Computed values

According to r²SCAN, double perovskite Ba2ErSbO6 has a vibrational entropy at 50 K of 22 J/(mol K), a vibrational entropy at 100 K of 76 J/(mol K), a vibrational entropy at 200 K of 174 J/(mol K), a vibrational entropy at 298 K of 250 J/(mol K), a vibrational entropy at 600 K of 405 J/(mol K) and a vibrational entropy at 1000 K of 528 J/(mol K). At the r2SCAN+rVV10 level, tetragonal In2AlSb3 [I-4m2] shows a vibrational entropy at 50 K of 42.6 J/(mol K), a vibrational entropy at 100 K of 99.6 J/(mol K), a vibrational entropy at 200 K of 183.6 J/(mol K), a vibrational entropy at 298 K of 238.8 J/(mol K), a vibrational entropy at 600 K of 340.8 J/(mol K) and a vibrational entropy at 1000 K of 416.4 J/(mol K). At the r²SCAN level, BaCrSe2F [P21/m] shows a vibrational entropy at 50 K of 22.5 J/(mol K), a vibrational entropy at 100 K of 64.0 J/(mol K), a vibrational entropy at 200 K of 129.5 J/(mol K), a vibrational entropy at 298 K of 174.5 J/(mol K), a vibrational entropy at 600 K of 258.5 J/(mol K) and a vibrational entropy at 1000 K of 321.5 J/(mol K). At the r2SCAN+U level, monoclinic AgMo3O6(PO4)2 [P2_1/m] shows a vibrational entropy at 50 K of 40 J/(mol K), a vibrational entropy at 100 K of 116 J/(mol K), a vibrational entropy at 200 K of 264 J/(mol K), a vibrational entropy at 298 K of 388 J/(mol K), a vibrational entropy at 600 K of 664 J/(mol K) and a vibrational entropy at 1000 K of 898 J/(mol K).